Computed values

| compound | symmetry | system | functional | remark | result | experimental value |
|---|---|---|---|---|---|---|
| Ti₂CrAl | P4/mmm | - | r2SCAN + SOC | - | Ti orbital magnetic moment (spin quantization axis along c) -0.004 μ_B; Ti orbital moment for magnetization along the a axis -0.004 μ_B | - |
| lithium orthogermanate | Cmcm | - | r2SCAN | - | incompressibility 91 GPa | - |
| FeNiCu₂ | P4mm | - | HSE06 | - | calculated band-gap energy 0.00 eV | - |
| CsPuP2S7 | P21/c | - | r2SCAN+rVV10 | - | incompressibility 24 GPa | - |
| Sr₂FeGaO₅ | Cmc2₁ | - | r2SCAN+U | - | electron DOS mass mde 5.7 m_e; conduction-band effective DOS at 300 K 3.4e+20 per cm³; energy separation to the next conduction band of the same spin 0.00 eV; valence-band hole effective mass 4.8 m_e; valence-band density-of-states effective mass 6.5 m_e; valence-band effective DOS at 300 K 4.2e+20 per cm³ | - |
| Zr₃TeCl₇ | P3m1 | - | r2SCAN+rVV10 shifted to the HSE06 gap | - | calculated onset energy in excess of the band gap Eg 0.12 eV; threshold energy for direct absorption of 10 per micrometer 1.68 eV; α at 589 nm (direct transitions only) 4.4 per μm; ideal solar cell efficiency for a 0.5 μm thick absorber with direct absorption only 22.0 % | - |
| La₂Ni₂GeAs | P6̄m2 | - | r2SCAN | - | incompressibility 98 GPa | - |
| Mg₄(CN₂)N₂ | Pnma | - | r2SCAN | - | hole effective mass along [010] 0.37 m_e; mh* (∥ a) 21 m_e; hole effective mass along the c axis 24 m_e | - |
| Sr₂InGe (201̄) | P2₁/m | - | r2SCAN+rVV10 | - | E_surf 0.69 J/m2 | - |
| SnPbAuCl₇ | P1 | - | PBEsol | doubtful | average ε∞ 4.832; static refractive index n(0) averaged over directions 2.198 | - |
| MoCoNi₆ | Amm2 | - | r2SCAN | - | site-resolved magnetic moment (Mo) -0.22 μ_B; site-resolved magnetic moment (Co) 1.65 μ_B | - |
| CrTi₃S₆ | P3̄1c | - | r2SCAN | - | total magnetic moment per atom 0.00 μB/atom | CrTi3S6 (phase not stated): saturation moment per atom 0.073 μB (saturation moment, per intercalated metal atom) |
| chalcopyrite InAlAs₂ | - | electrons in the conduction band | HSE06 + SOC | - | maximum power factor per unit relaxation time (PF/τ) for Seebeck magnitudes ≥ 100 μV/K at 300 K 1.2 ×10¹⁰ W/(m K² s) | - |
| Rb₄Te₃Se | Pm | +3% biaxial strain parallel to (001), zero out-of-plane strain | PBEsol | - | reciprocal of the direction-averaged inverse hole effective mass 0.631 m_e; strain energy 6.246 meV atom⁻¹; ⟨σ∥⟩ (tension positive) 0.842 GPa | - |
| Sr₅As₃F | I4/mcm | - | r2SCAN+rVV10 | - | E_above_hull 0.0 meV atom⁻¹; energy of cohesion 4.05 eV per atom; volumetric mass density 4.45 g/cc | - |
| TlCuHfS3 | Cmcm | - | r2SCAN | - | ΔEf -1.17 eV per atom | - |
| Al2NbVO8 | Pmma | - | PBEsol | - | calculated band-gap energy 3.01 eV | - |
| Ti₂NbFe₉ | R3̄m | - | r2SCAN + SOC | - | spin magnetization 1.31 T | - |
| KNaReH₉ | Pnma | - | r2SCAN | - | mean longitudinal optical phonon energy 31 meV | - |
| Ba2ZnFeO6 | Fm-3m | - | r2SCAN+U | - | elastic constant C11 171 GPa; elastic constant C12 102 GPa; elastic constant C44 73.8 GPa | - |
| Ag₂InGaTe₄ | I4̄2m | - | r2SCAN+rVV10 | - | Ag RMS displacement per axis at 0 K 0.054 Å; In RMS displacement per axis at 0 K 0.044 Å; Ga RMS displacement per axis at 0 K 0.047 Å; Te RMS displacement per axis at 0 K 0.043 Å | - |
| KCr₂O₄ | P2/m | - | r2SCAN+U | - | magnetic polarization J 0.63 T; spin polarization at EF 100 % | - |
| C14H10Ag2N2O9 | C2/c | - | r2SCAN+rVV10 | - | bandgap pressure coefficient αP -137 meV/GPa; calculated volumetric deformation potential of the energy gap 2.70 eV; calculated direct-gap volume deformation potential aV 2.64 eV; bulk modulus −V(∂P/∂V) 19.7 GPa | - |
| Th₃Ni₅ | P6̄2m | - | r2SCAN | - | maximum ρλ over the transport axes 22.4 ×10⁻¹⁶ Ω m² | - |